DFT results

PET-OMat-S (machine-learned potential) run on Pt3Ti3GeSi2 in Imm2, orthorhombic finished: cell volume = 312.1 Å³, number of formula units Z = 2
r²SCAN run on ZnZr2Sb in P2_1/m, monoclinic finished: unit-cell volume = 165.8 Å³, number of atoms in the cell = 8
GGA-PBE run on Na3PSe4 in P-42_1c, tetragonal finished: unit cell volume (16 atoms) = 402.2 Å³
r²SCAN run on Mo2FeCdO8 in P2, monoclinic finished: volume of the unit cell = 139.7 Å³, number of atoms in the cell = 12